Simulation summary

- Ta$_{2}$Mo$_{3}$Ni (R$\bar{3}$m, rhombohedral): EAM (force field) (remark: doubtful: it relaxed to a cell whose proportions differ from the given one's by over 8%) elastic constant C$_{44}$ 69.42 GPa, highest zone-center phonon frequency of the computed cell 345.2 cm-1, Poisson's ratio from the Hill-averaged bulk and shear moduli 0.338, longitudinal wave speed c$_{L}$ in a polycrystal 4.876 km s⁻¹, transverse elastic wave velocity in the polycrystal 2.413 km s⁻¹, Debye temperature Θ$_{D}$ from the average sound velocity 317.4 K
- Sc4GePSe2 (P2/m): DFT-r2SCAN elastic constant C$_{11}$ 165 GPa, elastic constant C$_{12}$ 45.9 GPa, elastic constant C$_{13}$ 53.6 GPa, elastic constant C$_{22}$ 164 GPa, elastic constant C$_{23}$ 54.5 GPa, elastic constant C$_{33}$ 152 GPa
- Ho$_{2}$Zn(SO$_{4}$)$_{2}$(TeO$_{3}$)$_{2}$ (P$\bar{1}$, triclinic): DFT-r2SCAN ω$_{max}$ 1228 cm-1, highest Γ-point LO phonon wavenumber 1228 cm-1, phonon band center 424 cm-1, θ$_{D}$ (from mean phonon frequency) 813 K, maximum phonon gap 202 cm-1, zero-point vibrational energy (ZPVE) 78.8 meV/atom
- InAl$_{2}$Sb$_{3}$ (Cc, monoclinic), $\mathrm{Si_{Al}}$ defect, lattice site 4a (0.0 0.42 1.0), growth environment most favourable for its incorporation: r2SCAN+rVV10 with HSE06 band edges energy of formation for net charge +1 with the electron chemical potential at the VBM 0.12 eV, energy of formation for net charge 0 with the electron chemical potential at the VBM 1.65 eV, energy of formation for net charge -1 with the electron chemical potential at the VBM 2.83 eV, energy of formation for net charge -2 with the electron chemical potential at the VBM 4.84 eV, energy of formation for net charge -3 with the electron chemical potential at the VBM 7.02 eV
- Sr$_{2}$AuP (P2$_{1}$/m, monoclinic): r2SCAN + SOC (remark: The undoped crystal's own electrons and holes change the coefficient by 10 μV/K or more up to 10¹⁹ per cm³ at 900 K, and the second set's often at heavier doping and lower temperature too. Those values hang on the gap, and on giving electrons and holes the same relaxation time. r2SCAN usually makes a gap too narrow. HSE06 gives these bands a gap of 1.18 eV) intrinsic Seebeck coefficient at 600 K -424 μV K⁻¹, intrinsic Seebeck coefficient at 900 K -294 μV K⁻¹
- C$_{12}$H$_{11}$IN$_{2}$O (P$\bar{1}$, triclinic): r2SCAN + SOC SOC-induced valence-band spin splitting 0.00 meV, k-linear spin-splitting coefficient of the valence band 0.00 eV Å, spin-orbit-induced spin splitting in the conduction band 0.00 meV, spin-splitting parameter α of the conduction band 0.00 eV Å
- Ni$_{3}$Zn (I4/mmm, tetragonal): DFT-r2SCAN ⟨V$_{Bader}$⟩(Ni) 11.2 Å^3, ⟨V$_{Bader}$⟩(Zn) 10.5 Å^3
- V3Rh2Pt (Imma): DFT-r2SCAN Weiss constant θ -255 K
- In2Se3-oct/MoO$_{3}$ vdW heterojunction: r2SCAN+rVV10 with HSE06 band edges (remark: unreliable, as it has next to no gap; this method failed a lab check: barrier for holes) valence band offset (bottom layer relative to the top layer) -2.54 eV
- Cs$_{2}$TaI$_{4}$Br$_{2}$ (C2/m, monoclinic): r2SCAN+rVV10 normalized first moment of the occupied Br 4p projected density of states about the VBM -3.69 eV
- Hf$_{2}$Ni$_{6}$B (Fm$\bar{3}$m, cubic): PET-OMat-S (machine-learned potential) elastic constant C$_{11}$ 225.5 GPa, elastic constant C$_{12}$ 155.7 GPa, elastic constant C$_{44}$ -83.39 GPa
- InPb$_{3}$Bi (010) surface (Cm, monoclinic): r2SCAN+rVV10 E$_{vac}$ − E$_{F}$ 3.95 eV